DFT results

At the DFT-r2SCAN level, thallium tetrafluoroaluminate (TlAlF<sub>4</sub>) (C2/c) shows a shear modulus of 30 GPa and an E of 76 GPa. At the DFT-r2SCAN level, Ti<sub>3</sub>C<sub>2</sub>O<sub>2</sub> (R-3m) shows a shear modulus of 67 GPa and an E of 164 GPa. According to DFT-r2SCAN, Mo6Fe7 (R-3m) has a shear modulus of 91 GPa. According to r²SCAN+rVV10, CaLaAuTe<sub>3</sub> (P2<sub>1</sub>/m) has a shear modulus of 17.1 GPa, an E of 44.8 GPa, a negative ratio of transverse to axial strain of 0.31, a mass per unit volume of 6.64 g/cc, a bulk modulus (K) of 38.5 GPa and a universal anisotropy factor A<sub>U</sub> of 0.67. At the DFT-r2SCAN level, Sr2ZnRhO6 (I4/m) shows a shear modulus of 42.2 GPa, an E of 116 GPa, a negative ratio of transverse to axial strain of 0.37, a mass per unit volume of 5.97 g/cc, a bulk modulus (K) of 147 GPa and a universal anisotropy factor A<sub>U</sub> of 0.69. At the DFT-r2SCAN level, Zr<sub>3</sub>Ni<sub>4</sub>Al<sub>2</sub> (C2/m) shows a shear modulus of 45.7 GPa, an E of 124 GPa, a negative ratio of transverse to axial strain of 0.36, a mass per unit volume of 6.65 g/cc, a bulk modulus (K) of 143 GPa and a universal anisotropy factor A<sub>U</sub> of 1.2. According to r²SCAN+rVV10, Tl<sub>3</sub>InS<sub>2</sub> (P3m1) has a shear modulus of 10 GPa and an E of 26 GPa. At the r²SCAN+rVV10 level, CsGa<sub>3</sub>(SeO<sub>3</sub>)<sub>2</sub>F<sub>6</sub> (P6<sub>3</sub>mc) shows a shear modulus of 30 GPa and an E of 74 GPa. According to DFT-r2SCAN, Ti<sub>5</sub>Mn<sub>4</sub>Ga (P4/mmm) has a shear modulus of 61.9 GPa, an E of 155 GPa, a negative ratio of transverse to axial strain of 0.25, a mass per unit volume of 6.27 g/cc, a bulk modulus (K) of 105 GPa and a universal anisotropy factor A<sub>U</sub> of 0.13. According to DFT-r2SCAN, Sc<sub>6</sub>Ru<sub>5</sub>In (Immm) has a shear modulus of 61.6 GPa, an E of 161 GPa, a negative ratio of transverse to axial strain of 0.30, a mass per unit volume of 7.20 g/cc, a bulk modulus (K) of 137 GPa and a universal anisotropy factor A<sub>U</sub> of 0.08. At the r²SCAN+rVV10 level, C2H5LiO2 (Pbca) shows a shear modulus of 8.5 GPa, an E of 22.4 GPa, a negative ratio of transverse to axial strain of 0.31, a mass per unit volume of 1.45 g/cc, a bulk modulus (K) of 19.1 GPa and a universal anisotropy factor A<sub>U</sub> of 0.92. According to DFT-r2SCAN, cadmium oxide (CdO) (P6<sub>3</sub>/mmc) has a shear modulus of 25.1 GPa, an E of 70.5 GPa, a negative ratio of transverse to axial strain of 0.40, a mass per unit volume of 6.96 g/cc, a bulk modulus (K) of 120 GPa and a universal anisotropy factor A<sub>U</sub> of 2.2. Experimentally, CdO (Fm-3m) has a density of 8.15 g/cm³ (293 K, crystalline). Experimentally, CdO (monteponite, Fm-3m) has a bulk modulus of 148 GPa (isothermal). At the r²SCAN+rVV10 level, SrSn<sub>3</sub>Sb<sub>4</sub> (Pnma) shows a shear modulus of 22.3 GPa, an E of 55.2 GPa, a negative ratio of transverse to axial strain of 0.24, a mass per unit volume of 6.02 g/cc, a bulk modulus (K) of 33.9 GPa and a universal anisotropy factor A<sub>U</sub> of 0.22. According to r²SCAN+rVV10, NbRuTe (R-3m) has a shear modulus of 28.3 GPa, an E of 72.8 GPa, a negative ratio of transverse to axial strain of 0.29, a mass per unit volume of 7.77 g/cc, a bulk modulus (K) of 43.3 GPa and a universal anisotropy factor A<sub>U</sub> of 4.9. At the DFT-r2SCAN level, Fe10Pt17Al3 (C2) shows a shear modulus of 76 GPa and an E of 204 GPa. According to DFT-r2SCAN, Pd<sub>8</sub>SiAs<sub>2</sub> (C2/m) has a shear modulus of 28.7 GPa, an E of 81.3 GPa, a negative ratio of transverse to axial strain of 0.42, a mass per unit volume of 10.3 g/cc, a bulk modulus (K) of 162 GPa and a universal anisotropy factor A<sub>U</sub> of 1.4. At the DFT-r2SCAN level, C14 YOs<sub>2</sub> shows a shear modulus of 50.3 GPa, an E of 140 GPa, a negative ratio of transverse to axial strain of 0.40, a mass per unit volume of 14.5 g/cc, a bulk modulus (K) of 224 GPa and a universal anisotropy factor A<sub>U</sub> of 0.09. At the DFT-r2SCAN level, Zr<sub>2</sub>Co<sub>2</sub>Ge<sub>2</sub>C (C2/m) shows a shear modulus of 88.1 GPa, an E of 225 GPa, a negative ratio of transverse to axial strain of 0.28, a mass per unit volume of 7.60 g/cc, a bulk modulus (K) of 166 GPa and a universal anisotropy factor A<sub>U</sub> of 0.51. At the DFT-r2SCAN level, KSi2N3 (Cmc21) shows a shear modulus of 134 GPa, an E of 328 GPa, a negative ratio of transverse to axial strain of 0.23, a mass per unit volume of 3.40 g/cc, a bulk modulus (K) of 199 GPa and a universal anisotropy factor A<sub>U</sub> of 0.39. According to r²SCAN+rVV10, C<sub>9</sub>H<sub>10</sub>N<sub>4</sub>O (P-1) has a shear modulus of 5.0 GPa, an E of 13.5 GPa, a negative ratio of transverse to axial strain of 0.35, a mass per unit volume of 1.41 g/cc, a bulk modulus (K) of 10.5 GPa and a universal anisotropy factor A<sub>U</sub> of 9.1. At the DFT-r2SCAN level, Ag<sub>5</sub>InSn (C2/c) shows a shear modulus of 20 GPa and an E of 56 GPa. At the DFT-r2SCAN level, cubic dicalcium germanide shows a shear modulus of 27 GPa and an E of 66 GPa. At the DFT-PBEsol level, Y<sub>2</sub>NiCu<sub>3</sub> (P2<sub>1</sub>/m) shows a shear modulus of 21 GPa and an E of 59 GPa. According to DFT-r2SCAN, Ti<sub>3</sub>SbN (Cmcm) has a shear modulus of 62 GPa and an E of 165 GPa.